Within r²SCAN+rVV10, Ta$_{3}$FeN$_{6}$ (Ia-3) is found to have a heat of formation of -1.02 eV per atom. Ni3Pa(BO3)4 (C2) was studied in r²SCAN+U, where its heat of formation equals -2.32 eV per atom. Within DFT (r2SCAN), Ga7As3O18 (P-1) is found to have a heat of formation of -1.75 eV per atom. Within DFT (r2SCAN), SrGeSe$_{2}$ (P2$_{1}$/c) is found to have a heat of formation of -1.28 eV per atom. Within r²SCAN+rVV10, C$_{5}$H$_{6}$OS$_{2}$ (P2$_{1}$/c) is found to have a heat of formation of -0.17 eV per atom. rock-salt YSe (Fm-3m) was studied in SevenNet-l3i5 (machine-learned potential), where its heat of formation equals -1.77 eV per atom. Within TM, YIrP2 (I-4m2) is found to have a heat of formation of -0.99 eV per atom. AlGa$_{4}$CuTe$_{8}$ (P-42m) was studied in SCAN+rVV10 (remark: doubtful: it includes the strain energy of another functional's geometry), where its heat of formation equals -0.31 eV per atom. Within r²SCAN+rVV10, TlHCl$_{2}$ (I4/mcm) is found to have a heat of formation of -0.93 eV per atom. Within r²SCAN+rVV10, Ni2AuSn2 (P3m1) is found to have a heat of formation of -0.18 eV per atom. Within DFT (r2SCAN), SnNi$_{2}$ZrScSb (R3m) is found to have a heat of formation of -0.86 eV per atom. Within optB86b-vdW, Ca$_{4}$SbCl$_{5}$ (Immm) (remark: doubtful: it includes the strain energy of another functional's geometry) is found to have a heat of formation of -2.20 eV per atom. HfTaMo2 (Fm-3m) was studied in DFT (r2SCAN), where its heat of formation equals -0.06 eV per atom. AgRu$_{2}$Ge (P1) was studied in DFT (r2SCAN), where its heat of formation equals -0.06 eV per atom. Within r²SCAN+rVV10, Bi$_{5}$Y$_{6}$Te (C2/m) is found to have a heat of formation of -1.23 eV per atom. Within MS2, AgBiTe2 (R-3m) (started as P-3m1) is found to have a heat of formation of -0.15 eV per atom. Within DFT (r2SCAN), NbGe$_{3}$ (P4/mmm) is found to have a heat of formation of 0.07 eV per atom. OsZrSi (P-62m) was studied in r²SCAN+SOC (remark: doubtful: it includes the strain energy of another functional's geometry), where its heat of formation equals -0.89 eV per atom. Within r²SCAN+SOC, AgLuFr$_{2}$I$_{3}$Br$_{3}$ (Fmm2) is found to have a heat of formation of -1.70 eV per atom. Within DFT (r2SCAN), Ga$_{3}$Zn$_{2}$Y$_{2}$ (Cmcm) is found to have a heat of formation of -0.64 eV per atom. Within r²SCAN+rVV10, ScCeK$_{2}$Te$_{4}$ (P2/m) is found to have a heat of formation of -1.55 eV per atom. Within r²SCAN+U, PuAg$_{2}$CaCl$_{8}$ (P2/m) is found to have a heat of formation of -1.72 eV per atom. CuZr$_{4}$Mg (P4/mmm) was studied in DFT (r2SCAN), where its heat of formation equals -0.06 eV per atom. CrMn2Rh9 (P4/mmm) was studied in DFT (r2SCAN), where its heat of formation equals -0.20 eV per atom.